Calculated properties

Within MACE-MPA-0 (machine-learned potential), Zr4O4TeS3 in R3 is found to have a volume of the unit cell (hexagonal axes) of 585.4 Å³ and a number of atoms in the cell of 36.

Within r2SCANh, ScAuS2 in Pnma, no. 62 is found to have a volume of the unit cell of 332.8 Å³ and a number of formula units Z of 4.

tetragonal thallium monosulfide in I4/mcm, no. 140 was studied in BEEF-vdW, where its volume of the unit cell equals 458.7 Å³, its number of atoms in the cell equals 16 and its volume per atom equals 28.67 Å³.

InZn2LiSe4 in I-42m, no. 121 was studied in PBEsol, where its volume of the unit cell equals 381.7 Å³ and its number of formula units Z equals 2.

Within PBEsol, BiIn2Ni3 in P-6m2, no. 187 is found to have a volume of the unit cell (6 atoms) of 105.1 Å³.

Within r²SCAN, W2Ta2Si7Ge in I4mm is found to have a volume of the unit cell of 338.8 Å³, a number of formula units Z of 2 and a volume per atom of 14.12 Å³.

Within r²SCAN, La6Ru2N in P21/c is found to have a volume of the unit cell (Z = 2) of 493.9 Å³ and a volume per atom of 27.44 Å³.

WSnS3Se in R3m, no. 160 was studied in r2SCAN+D3(BJ), where its volume of the unit cell (hexagonal axes) equals 375.7 Å³ and its number of atoms in the cell equals 18.